{"formula": "amorphous Co50B19Fe19Y12", "xc": "r2SCAN", "remark": "a learned potential made the glass", "material density [g/cm³]": 7.181, "per-atom formation energy [eV per atom]": -0.032}
{"formula": "hexagonal Tc4Os4CN", "sg": "P-6m2, no. 187", "xc": "PBEsol", "D_calc [g/cm³]": 16.10, "decomposition energy (negative if stable) [meV/atom]": 10, "DOS(EF) [per eV per atom]": 0.46}
{"formula": "ZrMoO4", "sg": "I41md", "xc": "r2SCAN", "D_calc [g/cm³]": 5.73, "decomposition energy (negative if stable) [meV/atom]": 121, "atomisation energy per atom [eV per atom]": 6.59, "DOS(EF) [per eV per atom]": 0.18}
{"formula": "triclinic Co2ClF3", "sg": "P-1, no. 2", "xc": "r2SCAN+U+rVV10", "D_calc [g/cm³]": 4.12, "decomposition energy (negative if stable) [meV/atom]": 28}